DFT results

Y3ScMg4 [P4/mmm] was studied in r2SCAN, where its N_4d(EF) of Y in states/(eV·Y atom) equals 1.27 and its N_3d(EF) of Sc in states/(eV·Sc atom) equals 1.46.
Within r2SCAN, Na3Cd2PdO6 [C2/m] is found to have a N_4d(EF) of Cd in states/(eV·Cd atom) of 0.21, a N_4d(EF) of Pd in states/(eV·Pd atom) of 0.81 and a N_2p(EF) of O in states/(eV·O atom) of 0.87.
YPt2Zn4 [P42/mnm] was studied in r2SCAN, where its N_4d(EF) of Y in states/(eV·Y atom) equals 0.71, its N_5d(EF) of Pt in states/(eV·Pt atom) equals 0.16 and its N_3d(EF) of Zn in states/(eV·Zn atom) equals 0.008.
Ca2NiAg [Amm2] was studied in r2SCAN, where its N_3d(EF) of Ca in states/(eV·Ca atom) equals 0.26, its N_3d(EF) of Ni in states/(eV·Ni atom) equals 0.42 and its N_4d(EF) of Ag in states/(eV·Ag atom) equals 0.026.
WPd4 [R-3m] was studied in r2SCAN, where its N_5d(EF) of W in states/(eV·W atom) equals 1.23 and its N_4d(EF) of Pd in states/(eV·Pd atom) equals 0.93.
Within r2SCAN, Sc3AlN [Cmmm] is found to have a N_3d(EF) of Sc in states/(eV·Sc atom) of 0.75, a N_3p(EF) of Al in states/(eV·Al atom) of 0.22 and a N_2p(EF) of N in states/(eV·N atom) of 0.028.
Within r2SCAN, Mg2Rh [I4/mmm] is found to have a N_4d(EF) of Rh in states/(eV·Rh atom) of 0.26.
Within r2SCAN, HfMoCr [Imma] is found to have a N_5d(EF) of Hf in states/(eV·Hf atom) of 0.50, a N_4d(EF) of Mo in states/(eV·Mo atom) of 0.38 and a N_3d(EF) of Cr in states/(eV·Cr atom) of 0.60.
Mg2MoIr5B2 [P4/mbm] was studied in r2SCAN, where its N_4d(EF) of Mo in states/(eV·Mo atom) equals 0.68, its N_5d(EF) of Ir in states/(eV·Ir atom) equals 0.19 and its N_2p(EF) of B in states/(eV·B atom) equals 0.079.
Within r2SCAN, Fe3RhPd2 [Cmmm] is found to have a N_3d(EF) of Fe in states/(eV·Fe atom) of 1.05, a N_4d(EF) of Rh in states/(eV·Rh atom) of 0.34 and a N_4d(EF) of Pd in states/(eV·Pd atom) of 0.21.
Within r2SCAN, Sc3Ni6P5 [Pmmn] is found to have a N_3d(EF) of Sc in states/(eV·Sc atom) of 0.57, a N_3d(EF) of Ni in states/(eV·Ni atom) of 0.61 and a N_3p(EF) of P in states/(eV·P atom) of 0.33.
Ni3Zn2Al [P-3m1] was studied in r2SCAN, where its N_3d(EF) of Ni in states/(eV·Ni atom) equals 0.69, its N_3d(EF) of Zn in states/(eV·Zn atom) equals 0.013 and its N_3p(EF) of Al in states/(eV·Al atom) equals 0.44.
Sc6Ir5Ga [Immm] was studied in r2SCAN, where its N_3d(EF) of Sc in states/(eV·Sc atom) equals 0.093, its N_5d(EF) of Ir in states/(eV·Ir atom) equals 0.17, its N_4s(EF) of Ga in states/(eV·Ga atom) equals 0.066 and its N_4p(EF) of Ga in states/(eV·Ga atom) equals 0.19.
Within r2SCAN, MgPd6P [R-3] is found to have a N_4d(EF) of Pd in states/(eV·Pd atom) of 0.31 and a N_3p(EF) of P in states/(eV·P atom) of 0.51.
Within r2SCAN, Pt2AuZn [P4/mmm] is found to have a N_5d(EF) of Pt in states/(eV·Pt atom) of 0.33, a N_5d(EF) of Au in states/(eV·Au atom) of 0.19 and a N_3d(EF) of Zn in states/(eV·Zn atom) of 0.011.
Hf4NiAuP2 [Pm] was studied in r2SCAN, where its N_5d(EF) of Hf in states/(eV·Hf atom) equals 0.77, its N_3d(EF) of Ni in states/(eV·Ni atom) equals 0.62, its N_5d(EF) of Au in states/(eV·Au atom) equals 0.14 and its N_3p(EF) of P in states/(eV·P atom) equals 0.070.
Within r2SCAN, TiTaAlC [P-6m2] is found to have a N_3d(EF) of Ti in states/(eV·Ti atom) of 0.73, a N_5d(EF) of Ta in states/(eV·Ta atom) of 0.37, a N_3p(EF) of Al in states/(eV·Al atom) of 0.12 and a N_2p(EF) of C in states/(eV·C atom) of 0.035.
Sc7Mg2Co2 [Imm2] was studied in r2SCAN, where its N_3d(EF) of Sc in states/(eV·Sc atom) equals 0.90 and its N_3d(EF) of Co in states/(eV·Co atom) equals 0.22.
Within r2SCAN, Gd5Pt3 [P63/mcm] is found to have a N_5d(EF) of Gd in states/(eV·Gd atom) of 0.87, a N_4f(EF) of Gd in states/(eV·Gd atom) of 0.039 and a N_5d(EF) of Pt in states/(eV·Pt atom) of 0.19.
Within r2SCAN, PrFe4B4 [P42/n] is found to have a N_5d(EF) of Pr in states/(eV·Pr atom) of 0.35, a N_3d(EF) of Fe in states/(eV·Fe atom) of 0.75 and a N_2p(EF) of B in states/(eV·B atom) of 0.086.
Within r2SCAN+rVV10, La4SbTe3 [Cmmm] is found to have a N_5d(EF) of La in states/(eV·La atom) of 0.77, a N_4f(EF) of La in states/(eV·La atom) of 0.17, a N_5s(EF) of Sb in states/(eV·Sb atom) of 0.003, a N_5p(EF) of Sb in states/(eV·Sb atom) of 0.082, a N_5s(EF) of Te in states/(eV·Te atom) of 0.003 and a N_5p(EF) of Te in states/(eV·Te atom) of 0.064.
Nb2Rh3In2 [R-3m] was studied in r2SCAN, where its N_4d(EF) of Nb in states/(eV·Nb atom) equals 0.44, its N_4d(EF) of Rh in states/(eV·Rh atom) equals 0.25, its N_5s(EF) of In in states/(eV·In atom) equals 0.025 and its N_5p(EF) of In in states/(eV·In atom) equals 0.19.
Within r2SCAN, Ba2MgGa2 [C2/m] is found to have a N_5d(EF) of Ba in states/(eV·Ba atom) of 0.75, a N_4s(EF) of Ga in states/(eV·Ga atom) of 0.024 and a N_4p(EF) of Ga in states/(eV·Ga atom) of 0.74.
Nb2Ni2Sn [P42/mnm] was studied in r2SCAN, where its N_4d(EF) of Nb in states/(eV·Nb atom) equals 1.13, its N_3d(EF) of Ni in states/(eV·Ni atom) equals 0.55, its N_5s(EF) of Sn in states/(eV·Sn atom) equals 0.031 and its N_5p(EF) of Sn in states/(eV·Sn atom) equals 0.16.
Hf5NbRh4 [P4/mmm] was studied in r2SCAN, where its N_5d(EF) of Hf in states/(eV·Hf atom) equals 0.63, its N_4d(EF) of Nb in states/(eV·Nb atom) equals 1.31 and its N_4d(EF) of Rh in states/(eV·Rh atom) equals 0.44.
Within r2SCAN, Cu3AsO4 [I-42m] is found to have a N_3d(EF) of Cu in states/(eV·Cu atom) of 0.53, a N_4s(EF) of As in states/(eV·As atom) of 0.005, a N_4p(EF) of As in states/(eV·As atom) of 0.009 and a N_2p(EF) of O in states/(eV·O atom) of 0.085.
Within r2SCAN, La2RhAg [R-3m] is found to have a N_5d(EF) of La in states/(eV·La atom) of 0.46, a N_4f(EF) of La in states/(eV·La atom) of 0.045, a N_4d(EF) of Rh in states/(eV·Rh atom) of 0.066 and a N_4d(EF) of Ag in states/(eV·Ag atom) of 0.016.
Ru6AlSi5 [Immm] was studied in r2SCAN, where its N_4d(EF) of Ru in states/(eV·Ru atom) equals 0.16, its N_3p(EF) of Al in states/(eV·Al atom) equals 0.069 and its N_3p(EF) of Si in states/(eV·Si atom) equals 0.069.
Within r2SCAN, SrMgPd [P4/nmm] is found to have a N_4d(EF) of Sr in states/(eV·Sr atom) of 0.35 and a N_4d(EF) of Pd in states/(eV·Pd atom) of 0.080.
Within r2SCAN+rVV10, Au2GaTa2Se4 [P3m1] is found to have a N_5d(EF) of Au in states/(eV·Au atom) of 0.092, a N_4s(EF) of Ga in states/(eV·Ga atom) of 0.12, a N_4p(EF) of Ga in states/(eV·Ga atom) of 0.33, a N_5d(EF) of Ta in states/(eV·Ta atom) of 1.06 and a N_4p(EF) of Se in states/(eV·Se atom) of 0.15.
fcc samarium was studied in r2SCAN, where its N_5d(EF) of Sm in states/(eV·Sm atom) equals 1.16.
Within r2SCAN, LaRhCuGaSn [P4/nmm] is found to have a N_5d(EF) of La in states/(eV·La atom) of 0.78, a N_4f(EF) of La in states/(eV·La atom) of 0.078, a N_4d(EF) of Rh in states/(eV·Rh atom) of 0.44, a N_3d(EF) of Cu in states/(eV·Cu atom) of 0.087, a N_4s(EF) of Ga in states/(eV·Ga atom) of 0.055 and a N_4p(EF) of Ga in states/(eV·Ga atom) of 0.61.